compound, symmetry, functional, result
Ba2CuO3, C2/m, r2SCAN+U, unit cell volume (Z = 4) 413.8 Å³
Li2CS3, "P6_3/mcm, #193", AM05, unit cell volume 193.6 Å³; number of atoms in the cell 12